Calculated properties

## MnCoP in Pnma, transition: Curie
r²SCAN results
energy of the disordered local moment (DLM) state above the ordered state: 187 meV per spin
proportion of spin magnitude preserved under magnetic disorder: 103 %
change in pressure from ordered to disordered local moments: 3.6 GPa

## Fe4(OH)3Cl5 in P1, transition: Néel
r²SCAN results
energy of the disordered local moment (DLM) state above the ordered state: 7 meV per spin
proportion of spin magnitude preserved under magnetic disorder: 100 %
change in pressure from ordered to disordered local moments: 0.1 GPa

## Bi2Mn2Se5 in P-3m1, transition: Néel
r²SCAN results
energy of the disordered local moment (DLM) state above the ordered state: 3 meV per spin
proportion of spin magnitude preserved under magnetic disorder: 100 %
change in pressure from ordered to disordered local moments: 0.0 GPa